DFT results

## FrCeCuS3 in Cmcm
r2SCAN+rVV10 results
minimum copper–sulfur bond distance d_min: 2.29 angstrom
minimum cerium–sulfur bond distance d_min: 2.71 angstrom
minimum francium–sulfur bond distance d_min: 3.56 angstrom

## BiWSbO6 in C2, negative charge carriers (e⁻)
HSE06 with spin–orbit coupling results
highest power factor normalised by the relaxation time at 300 K: 6.8 ×10¹⁰ W/(m K² s)
highest power factor normalised by the relaxation time at 600 K: 13 ×10¹⁰ W/(m K² s)
highest power factor normalised by the relaxation time at 900 K: 20 ×10¹⁰ W/(m K² s)

## niobium(V) iodide (NbI5) in P-1
r2SCAN+rVV10 shifted to the HSE06 gap results
principal refractive index at 589 nm (29° from b): 2.67
RI at 589 nm (39° from the c axis): 2.80
principal refractive index at 589 nm (49° from a): 3.02

## tetragonal silver indium diselenide, Sn(In), Δμ at the growth limit of lowest defect ΔHf
r2SCAN+rVV10 with HSE06 band edges results
remark: further charges may be stable
formation energy E_f of the defect with charge +1 for a Fermi level at the top of the valence band: -0.29 eV
formation energy E_f of the defect with charge 0 for a Fermi level at the top of the valence band: 0.63 eV
formation energy E_f of the defect with charge -1 for a Fermi level at the top of the valence band: 2.08 eV